Formula  Symmetry  Theory  Result
C12H17N4O6P  Pmn21  r2SCAN+rVV10  principal EFG component Vzz at the P site -1.49 ×10²¹ V/m²; ηQ(P) 0.66
SrRh2As2  I4/mmm, No. 139  r2SCAN meta-GGA  principal EFG component Vzz at the Sr site -2.17 ×10²¹ V/m²; ηQ(Sr) 0.00; magnitude of CQ(Sr) 16.0 MHz; frequency of the uppermost Sr NQR line 2.67 MHz; principal EFG component Vzz at the Rh site 0.67 ×10²¹ V/m²; ηQ(Rh) 0.00
CaRuVO6  P-31c, No. 163  r2SCAN meta-GGA  principal EFG component Vzz at the Ca site -1.03 ×10²¹ V/m²; ηQ(Ca) 0.11; magnitude of CQ(Ca) 1.02 MHz; frequency of the uppermost Ca NQR line 0.218 MHz; principal EFG component Vzz at the Ru site 1.46 ×10²¹ V/m²; ηQ(Ru) 0.16
MgAgAu2Zn  P21/m  r2SCAN meta-GGA  principal EFG component Vzz at the Zn site -1.98 ×10²¹ V/m²; ηQ(Zn) 0.27; magnitude of CQ(Zn) 5.85 MHz; frequency of the uppermost Zn NQR line 1.73 MHz
Rb2NaLuCl6  Fm-3m, No. 225  r2SCAN+rVV10  principal EFG component Vzz at the Rb site 0.00 ×10²¹ V/m²; principal EFG component Vzz at the Na site 0.00 ×10²¹ V/m²; principal EFG component Vzz at the Lu site 0.00 ×10²¹ V/m²; principal EFG component Vzz at the Cl site 3.45 ×10²¹ V/m²; ηQ(Cl) 0.00; magnitude of CQ(Cl) 6.82 MHz
Fe2RhBr8  Cm, No. 8  r2SCAN+U+rVV10  principal EFG component Vzz at the Rh site 0.51 ×10²¹ V/m²; ηQ(Rh) 0.62
hcp ruthenium  P6_3/mmc, No. 194  r2SCAN meta-GGA  principal EFG component Vzz at the Ru site -1.19 ×10²¹ V/m²; ηQ(Ru) 0.00; magnitude of CQ(Ru) 13.2 MHz; frequency of the uppermost Ru NQR line 3.97 MHz
Ba2Pd4AgBi3  P-4m2, No. 115  r2SCAN+rVV10  principal EFG component Vzz at the Ba site 1.26 ×10²¹ V/m²; ηQ(Ba) 0.38; magnitude of CQ(Ba) 7.16 MHz; frequency of the uppermost Ba NQR line 3.67 MHz; principal EFG component Vzz at the Ag site 6.71 ×10²¹ V/m²; ηQ(Ag) 0.00
MnCo2Pt8  C2/m, No. 12  r2SCAN meta-GGA  principal EFG component Vzz at the Mn site 0.90 ×10²¹ V/m²; ηQ(Mn) 0.67; magnitude of CQ(Mn) 7.14 MHz; frequency of the uppermost Mn NQR line 1.99 MHz; principal EFG component Vzz at the Co site -3.91 ×10²¹ V/m²; ηQ(Co) 0.44
Y8CP3Se4  R-3m, No. 166  r2SCAN meta-GGA  principal EFG component Vzz at the C site 0.18 ×10²¹ V/m²; ηQ(C) 0.00; principal EFG component Vzz at the P site -0.41 ×10²¹ V/m²; ηQ(P) 0.71
La2PdTe  Cmcm, No. 63  r2SCAN+rVV10  principal EFG component Vzz at the Pd site -6.53 ×10²¹ V/m²; ηQ(Pd) 0.42; magnitude of CQ(Pd) 104 MHz; frequency of the uppermost Pd NQR line 30.3 MHz; principal EFG component Vzz at the Te site -2.25 ×10²¹ V/m²; ηQ(Te) 0.99
ScNiCu2  I4/mmm, No. 139  r2SCAN meta-GGA  principal EFG component Vzz at the Sc site 0.30 ×10²¹ V/m²; ηQ(Sc) 0.00; magnitude of CQ(Sc) 1.59 MHz; frequency of the uppermost Sc NQR line 0.340 MHz; principal EFG component Vzz at the Ni site -7.79 ×10²¹ V/m²; ηQ(Ni) 0.00
LiNiUSe3  P2_1/m, No. 11  r2SCAN meta-GGA  principal EFG component Vzz at the Li site -0.03 ×10²¹ V/m²; principal EFG component Vzz at the Ni site -5.16 ×10²¹ V/m²; ηQ(Ni) 0.93; magnitude of CQ(Ni) 20.2 MHz; frequency of the uppermost Ni NQR line 11.5 MHz
calcium selenate  P6_422, No. 181  r2SCAN meta-GGA  principal EFG component Vzz at the O site 16.7 ×10²¹ V/m²; ηQ(O) 0.09; magnitude of CQ(O) 10.3 MHz; frequency of the uppermost O NQR line 3.10 MHz
HgAlSeBr  P3m1, No. 156  r2SCAN+rVV10  principal EFG component Vzz at the Br site 34.1 ×10²¹ V/m²; ηQ(Br) 0.00; magnitude of CQ(Br) 255 MHz; frequency of the uppermost Br NQR line 127 MHz
K4AuHI2  P2/m, No. 10  r2SCAN+rVV10  principal EFG component Vzz at the H site -0.013 ×10²¹ V/m²; magnitude of CQ(H) 0.0009 MHz; frequency of the uppermost H NQR line 0.0007 MHz
Ti5CuGa3  P6_3/mcm, No. 193  r2SCAN meta-GGA  principal EFG component Vzz at the Cu site -0.91 ×10²¹ V/m²; ηQ(Cu) 0.00; magnitude of CQ(Cu) 4.85 MHz; frequency of the uppermost Cu NQR line 2.42 MHz; principal EFG component Vzz at the Ga site -4.78 ×10²¹ V/m²; ηQ(Ga) 0.39
KNa4Cu3Cl12  Im-3, No. 204  r2SCAN meta-GGA  principal EFG component Vzz at the K site 0.00 ×10²¹ V/m²; principal EFG component Vzz at the Na site 0.37 ×10²¹ V/m²; ηQ(Na) 0.00; magnitude of CQ(Na) 0.933 MHz; frequency of the uppermost Na NQR line 0.466 MHz; principal EFG component Vzz at the Cu site -10.3 ×10²¹ V/m²
V23C6  Fm-3m, No. 225  r2SCAN meta-GGA  principal EFG component Vzz at the C site 0.71 ×10²¹ V/m²; ηQ(C) 0.00
cubic cesium lead chloride  -  r2SCAN+rVV10  principal EFG component Vzz at the Cs site 0.00 ×10²¹ V/m²; principal EFG component Vzz at the Pb site 0.00 ×10²¹ V/m²; principal EFG component Vzz at the Cl site 7.70 ×10²¹ V/m²; ηQ(Cl) 0.00; magnitude of CQ(Cl) 15.2 MHz; frequency of the uppermost Cl NQR line 7.60 MHz
BaSnAs2  I4/mcm, No. 140  r2SCAN+rVV10  principal EFG component Vzz at the Ba site 11.5 ×10²¹ V/m²; ηQ(Ba) 0.00; magnitude of CQ(Ba) 65.8 MHz; frequency of the uppermost Ba NQR line 32.9 MHz; ηQ(Sn) 0.00
MgAgZn  P-6m2, No. 187  r2SCAN meta-GGA  principal EFG component Vzz at the Mg site -0.25 ×10²¹ V/m²; ηQ(Mg) 0.00; magnitude of CQ(Mg) 1.20 MHz; frequency of the uppermost Mg NQR line 0.359 MHz; principal EFG component Vzz at the Ag site 3.25 ×10²¹ V/m²; ηQ(Ag) 0.00
TiTaVO6  P4_2nm, No. 102  r2SCAN+U  principal EFG component Vzz at the Ti site 1.41 ×10²¹ V/m²; ηQ(Ti) 0.35; magnitude of CQ(Ti) 8.42 MHz; frequency of the uppermost Ti NQR line 1.78 MHz; principal EFG component Vzz at the Ta site -11.2 ×10²¹ V/m²; ηQ(Ta) 0.92
YScPt  P-62m  r2SCAN meta-GGA  principal EFG component Vzz at the Y site 3.88 ×10²¹ V/m²; ηQ(Y) 0.11; principal EFG component Vzz at the Sc site -1.53 ×10²¹ V/m²; ηQ(Sc) 0.48; magnitude of CQ(Sc) 8.13 MHz; frequency of the uppermost Sc NQR line 1.70 MHz